Ir₃MnHf₄ in I4/mmm was studied in r2SCAN, where its states at the Fermi level equals 0.46 per eV per atom.
RuLa₂Ge₂ in C2/m was studied in r2SCAN, where its nearest neighbours (Ru–Ge) equals 2.46 Å and its nearest neighbours (La–Ge) equals 3.04 Å.
Within GW (G0W0@r²SCAN), scheelite YLiF₄ is found to have a calculated least direct gap of 12.53 eV, a quasiparticle weight at valence top of 0.81, a quasiparticle weight at conduction bottom of 0.89, a calculated band gap with spin-orbit coupling of 12.51 eV and a calculated least direct gap with spin-orbit coupling of 12.51 eV. Experimentally, it has a band gap of 10.3 eV (scheelite, single crystal) and an optical gap of 10.7 eV (single crystal, reflection spectra).
Within PBEsol, Cd₅MgS₄Te₂ in P3m1 is found to have an energy of formation of -0.6 eV/atom.